[r²SCAN+rVV10] In2Se3-oct/tungsten ditelluride van der Waals heterostructure (remark: unreliable, as it has next to no gap): binding energy = 16.3 meV/Å², spacing = 3.65 Å, interface dipole = 0.795 eV
[vdW-DF-cx] tetragonal GaAl₂P₂Sb (I4̄m2), uniaxial strain ε = -1.2% along [001]: calculated smallest direct gap = 1.048 eV
[r²SCAN with HSE06 band edges] RhSi on Si(110), with segregated Mo (remark: this method failed its lab check): electron barrier = 0.56 eV, hole barrier = 0.56 eV
[a dielectric-dependent hybrid+SOC] β-AlIn₀.₂₅Ga₀.₇₅O₃–β-(Al₀.₇₅Ga₀.₂₅)₂O₃ heterointerface, strained to β-AlIn₀.₂₅Ga₀.₇₅O₃ (010) (remark: this method failed a lab check: barrier for holes): hole barrier from the first layer into the second = 0.065 eV
[r²SCAN] Ca(AsF6)F (P-1): distance to the next valence band = 0.06 eV
[r²SCAN+rVV10 with HSE06 band edges] orthorhombic SrY₂S₄ (Cmcm), H interstitial defect (Hᵢ), under the most favorable growth conditions for the defect (remark: further charges may be stable): formation energy with Fermi level in mid gap = 0.54 eV
[r²SCAN+rVV10 shifted to the HSE06 gap] tetragonal Zn₂AuGaTe₄ (I4̄2m): calculated onset above band gap = 0.04 eV, onset of direct absorption at 10 per μm = 2.35 eV, direct absorption at 589 nm = 6.1 per μm, efficiency of an ideal solar cell 0.5 μm thick by direct absorption = 31.4 %
[HSE] TiMoAgAl (Pmmm): calculated band gap = 0.00 eV
[r²SCAN] Bi2CdNpO8 (Cmmm): field gradient Vzz (Bi) = -20.4 ×10²¹ V/m², field gradient's asymmetry (Bi) = 0.01, quadrupole coupling size (Bi) = 208 MHz, highest NQR line (Bi) = 34.7 MHz, field gradient Vzz (Cd) = -12.1 ×10²¹ V/m², field gradient's asymmetry (Cd) = 0.80
[r²SCAN] cubic BaCo₄Sn₁₂ (Im3̄): formation energy = 0.02 eV/atom
[r²SCAN with HSE06 band edges] monoclinic Bi₁₀Mo₃O₂₄ (C2), H interstitial defect (Hᵢ): unpaired electrons (charge +1) = 0.00, unpaired electrons (charge 0) = 1, unpaired electrons (charge -1) = 0.00
[r²SCAN] MgAg4In (C2/m): absorption of a small sphere in water (400 to 700 nm) = 18 μm²/μm³, absorption of a small sphere in water (700 to 1350 nm) = 2.2 μm²/μm³